DFT results

- As₄Ba₂Fe₂OTi₂ (I4/mmm): HSE06 theoretical bandgap 0.00 eV; vs experiment: band gap 0 eV (a metal, no gap)
- silica (P6₃22), p-type conduction: r2SCAN + SOC Seebeck coefficient S at room temperature and doping concentration 1e+18 cm⁻³ 702 uV/K, Seebeck coefficient S at room temperature and doping concentration 1e+19 cm⁻³ 505 uV/K, Seebeck coefficient S at room temperature and doping concentration 1e+20 cm⁻³ 313 uV/K, Seebeck coefficient S at room temperature and doping concentration 1e+21 cm⁻³ 152 uV/K
- PRuSb (Pmn2₁): r2SCAN ΔE_hull 61 meV per atom, crystal binding energy relative to isolated atoms 4.50 eV atom⁻¹, density 7.84 g/cc, formation energy per atom including spin-orbit coupling -0.425 eV atom⁻¹
- L12 GaPt₃ (Pm3̄m): r2SCAN (remark: metallic, and in good metals electrons carry most of the heat) B/G ratio 2.75, longitudinal speed of sound 4.43 km/s, transverse elastic wave velocity vt 2.19 km/s, Debye-averaged speed of sound 2.46 km/s, Debye temp. 297 K, minimal lattice thermal conductivity (k_min) 0.81 W m-1 K-1